r2SCAN+U predicts that Y₃Mn₂Sb₃O₁₄ [R3̄m] has a total magnetic moment of 0.00 μB per formula unit.
r2SCAN+rVV10 gives Ca(IO₃)(OH) [P1] a total magnetic moment of 0.00 μB per formula unit.
r2SCAN+rVV10 gives double perovskite Ba₂AgIO₆ a total magnetic moment of 0.00 μB per formula unit.
HSE06+D3 gives PbTi2O6 [P42/mnm] a total magnetic moment of 0.00 μB per formula unit.
HSE06+D3(BJ) predicts that NbVSe₄ [C2/m] (remark: another spin order may be lower) has a total magnetic moment of 2.00 μB per formula unit.
r2SCAN-L predicts that VCo [P4/nmm] (remark: another spin order may be lower) has a total magnetic moment of 0.97 μB per formula unit.
HSE predicts that FePt₂ [I4/mmm] has a total magnetic moment of 4.06 μB per formula unit.
r²SCAN predicts that Ca₅(HAsO₄)₂(AsO₄)₂·4H₂O [C2/c] has a total magnetic moment of 0.00 μB per formula unit.
r²SCAN gives NaSc9N9 [P4/mmm] (remark: the magnetic order is undecided) a total magnetic moment of 0.75 μB per formula unit.
vdW-DF-cx predicts that BaCaSi [Pnma] has a total magnetic moment of 0.00 μB per formula unit.
r²SCAN gives Sc₃Mg [Immm] a total magnetic moment of 0.00 μB per formula unit.
r²SCAN predicts that Pd₁₂PtAu₃ [P4/mmm] has a total magnetic moment of 4.37 μB per formula unit.
r2SCAN+U predicts that LiFe₅O₈ [P6₃mc] has a total magnetic moment of 5.00 μB per formula unit.
LDA gives AuMnO₂ [C2/m] (remark: not the ground state) a total magnetic moment of 3.91 μB per formula unit.
HSE predicts that Mg3MoO6 [R3] has a total magnetic moment of 0.00 μB per formula unit.
r2SCAN+rVV10 gives Cs₂PbSnTe₄ [I4̄2m] a total magnetic moment of 0.00 μB per formula unit.
r²SCAN gives Co₅TlF₁₂ [Cmmm] (remark: another spin order may be lower) a total magnetic moment of 2.54 μB per formula unit.
GGA-PBEsol predicts that Sn2HfRuO6 [C2/m] (remark: another spin order may be lower) has a total magnetic moment of 1.94 μB per formula unit.
GGA-PBE predicts that AlB2-type YB₂ [P6/mmm] has a total magnetic moment of 0.00 μB per formula unit.
r²SCAN predicts that Re₂O₄Cl₅ [P1] has a total magnetic moment of 1.00 μB per formula unit.
GGA-PBE predicts that BaVO3 [Pm-3m] has a total magnetic moment of 0.37 μB per formula unit.
GGA-PBE predicts that MnSe [P4₂cm] has a total magnetic moment of 0.00 μB per formula unit.
r2SCAN+rVV10 gives Cs₃CuO₃ [C2/m] (remark: the magnetic order is undecided) a total magnetic moment of 2.00 μB per formula unit.
r²SCAN predicts that Pb₂Lu₂O₇ [Fd3̄m] has a total magnetic moment of 0.00 μB per formula unit.
r²SCAN predicts that LaMn2Al2C [P4/mmm] (remark: doubtful: the run may have ended in a false, metastable or unconverged electronic or spin state; other calculations of this phase find no net moment) has a total magnetic moment of 2.66 μB per formula unit.
PBEsol+SOC predicts that NpAl₃ [Pm3̄m] has a total magnetic moment of 0.00 μB per formula unit.
r²SCAN predicts that CsInH4 [I-42m] has a total magnetic moment of 0.00 μB per formula unit.
r2SCAN+U predicts that Cu₃WO₆ [Ia3̄] has a total magnetic moment of 0.00 μB per formula unit.
r2SCAN+U predicts that Na₃Fe₅O₉ [P1] has a total magnetic moment of 0.00 μB per formula unit.
GGA-PBE gives BeGeN₂ [Pna2₁] a total magnetic moment of 0.00 μB per formula unit.
r²SCAN predicts that CaCuVO₄(OH) [P2₁2₁2₁] (remark: the magnetic order is undecided) has a total magnetic moment of 1.00 μB per formula unit.
r2SCAN+U gives Co₂PdF₆ [P4₂/mnm] a total magnetic moment of 0.00 μB per formula unit.